DFT results

orthorhombic PtSiS [Pca2_1] by r2SCAN (remark: signs depend on the cell's orientation) → ionic contribution to the electro-optic coefficient r23 0.44 pm/V, ionic contribution to the electro-optic coefficient r33 -0.60 pm/V, ionic contribution to the electro-optic coefficient r13 0.19 pm/V, ionic contribution to the electro-optic coefficient r42 -0.05 pm/V, ionic contribution to the electro-optic coefficient r51 0.04 pm/V
trigonal CaCO3 (calcium carbonate) [P321] by r2SCAN (remark: signs depend on the cell's orientation) → ionic contribution to the electro-optic coefficient r11 -0.51 pm/V, ionic contribution to the electro-optic coefficient r41 0.83 pm/V
rhombohedral CdS (cadmium(II) sulfide) [R3m] by r²SCAN and r²SCAN+rVV10 (remark: signs depend on the cell's orientation) → ionic contribution to the electro-optic coefficient r33 -1.33 pm/V, ionic contribution to the electro-optic coefficient r13 0.66 pm/V, ionic contribution to the electro-optic coefficient r51 0.64 pm/V, ionic contribution to the electro-optic coefficient r22 0.46 pm/V
trigonal PbB2O3F2 [P31m] by r2SCAN (remark: signs depend on the cell's orientation) → ionic contribution to the electro-optic coefficient r33 5.96 pm/V, ionic contribution to the electro-optic coefficient r13 1.70 pm/V, ionic contribution to the electro-optic coefficient r11 -0.27 pm/V, ionic contribution to the electro-optic coefficient r51 1.10 pm/V
monoclinic AlAgTeS [Cc] by r²SCAN and r²SCAN+rVV10 (remark: signs depend on the cell's orientation) → ionic contribution to the electro-optic coefficient r42 -0.79 pm/V, ionic contribution to the electro-optic coefficient r51 0.87 pm/V, ionic contribution to the electro-optic coefficient r13 0.65 pm/V, ionic contribution to the electro-optic coefficient r23 -0.43 pm/V, ionic contribution to the electro-optic coefficient r53 0.24 pm/V, ionic contribution to the electro-optic coefficient r31 -0.06 pm/V
tetragonal Ag2Sr2SeSF2 [P4mm] by r2SCAN (remark: signs depend on the cell's orientation) → ionic contribution to the electro-optic coefficient r33 0.50 pm/V, ionic contribution to the electro-optic coefficient r13 -0.03 pm/V, ionic contribution to the electro-optic coefficient r51 0.16 pm/V
orthorhombic SnMgSr2O5 [Cmc2_1] by r2SCAN (remark: signs depend on the cell's orientation) → ionic contribution to the electro-optic coefficient r33 2.34 pm/V, ionic contribution to the electro-optic coefficient r13 1.03 pm/V, ionic contribution to the electro-optic coefficient r42 -0.16 pm/V, ionic contribution to the electro-optic coefficient r51 0.00 pm/V, ionic contribution to the electro-optic coefficient r23 0.72 pm/V
orthorhombic CsB3O5 (caesium triborate) [P2_12_12_1] by r2SCAN (remark: signs depend on the cell's orientation) → ionic contribution to the electro-optic coefficient r41 0.86 pm/V, ionic contribution to the electro-optic coefficient r63 0.85 pm/V, ionic contribution to the electro-optic coefficient r52 0.77 pm/V